Computed values

| compound | space group | theory | result |
|---|---|---|---|
| trigonal Cd₄S₃Se | P3m1, #156 | DFT-PBEsol | cell volume 205.1 Å³; number of formula units Z 1 |
| rhombohedral CuAl₄ | R-3m, #166 | DFT-PBEsol | cell volume (hexagonal axes, Z = 3) 225.4 Å³ |
| ZrPtGa | P63/mmc | DFT (r2SCAN) | cell volume 103.0 Å³; number of atoms in the cell 6; volume per atom 17.17 Å³ |
| PtNi5 | P-3m1 | MEAM (force field) | cell volume 71.09 Å³; number of atoms in the cell 6 |
| trigonal GaGeSb | P-3m1, #164 | DFT-PBEsol | cell volume (Z = 2) 160.7 Å³; volume per atom 26.78 Å³ |
| osbornite (TiN) | - | DFT-PBEsol | cell volume 74.31 Å³; number of atoms in the cell 8 |
| Sr2RuSnO6 | P4/mmm | SevenNet-l3i5 (machine-learned potential) | cell volume 133.3 Å³; number of formula units Z 1 |
| Bi4As2Se3 | P-3m1 | r2SCAN+D4 | cell volume 253.5 Å³; number of formula units Z 1; volume per atom 28.17 Å³ |